Simulation summary

Compound & Symmetry & Method & Remark & Net moment [μB/formula unit] \\
\hline
BeCuCl$_4$ & P$\bar{4}$m2 & PBE+D3(BJ) & - & 0.40 \\
CuNiRh & P4mm & GGA-PBEsol & another spin order may be lower & 1.07 \\
CsYMo2O8 & P2/c & r²SCAN & - & 0.00 \\
iron phosphate (FePO$_4$) & P$\bar{1}$ & r2SCAN+U & - & 0.00 \\
iron arsenide (FeAs) & P6$_3$/mmc & GGA-PBEsol & other calculations of this phase find no net moment & 0.95 \\
Al$_3$Fe$_4$Si & I4/mmm & r²SCAN & - & 0.00 \\
K$_2$O$_2$Cl & I4/mmm & r²SCAN & - & 0.00 \\
IrRu$_7$B$_{16}$ & Pmm2 & r²SCAN & - & 0.00 \\
FeNaO$_6$I & P312 & PBEsol+SOC & - & 2.00 \\
Fe$_2$LuO$_4$ & R$\bar{3}$m & PBE+U & in its own antiferromagnetic order & 0.00 \\
AlBe$_2$B$_2$ & P$\bar{3}$m1 & r²SCAN & - & 0.00 \\
KNbF6 & P-31c & r²SCAN & - & 0.00 \\
CaAl$_2$O$_7$B$_2$ & R$\bar{3}$c & r²SCAN & - & 0.00 \\
AlCoMn$_2$ & P4$_2$/mnm & r²SCAN & - & 0.00 \\
ScSrCl$_5$ & P2$_1$/c & r²SCAN & - & 0.00 \\
Al$_5$Y$_3$Si & P$\bar{6}$2m & GGA-PBEsol & - & 0.00 \\
VK$_6$P$_4$ & P6$_3$mc & r2SCAN+rVV10 & - & 1.00 \\
CuSrO & P4/nmm & r²SCAN & - & 0.00 \\
Y$_2$Ca$_3$Te$_6$ & R$\bar{3}$m & r²SCAN & - & 0.00 \\
barium chromate(V) (Ba$_3$Cr$_2$O$_8$) & R$\bar{3}$m & r²SCAN & in its own antiferromagnetic order & 0.00 \\
Mn3Fe & P63/mmc & GGA-PBE & - & 0.00 \\
InPdNb$_2$ & I4/mmm & r²SCAN & - & 0.00 \\
Bi$_2$MnTe$_4$ & R$\bar{3}$m & rev-vdW-DF2 & other calculations of this phase find no net moment & 5.00 \\
Mo$_2$Eu$_2$O$_7$ pyrochlore & - & r²SCAN & - & 16.00 \\
VHfO$_4$ & P2/c & GGA-PBEsol & other calculations of this phase find no net moment & 1.00 \\
stannite CdAg$_2$GeSe$_4$ & I$\bar{4}$2m & HSEsol & - & 0.00 \\
MnFeCo3PtNi2 & P2/m & GGA-PBEsol & another spin order may be lower & 11.72 \\
KHf4Nb2N9 & C2/m & r²SCAN & - & 0.00 \\
RuCo3 & Cmc21 & GGA-PBE & another spin order may be lower & 3.96 \\
manganese dioxide (MnO$_2$) & Pa$\bar{3}$ & r2SCAN+U & - & 0.00 \\
SiO$_5$S & I2$_1$2$_1$2$_1$ & HSE & - & 0.00 \\
ZnInON & Pca21 & r2SCAN+rVV10 & - & 0.00 \\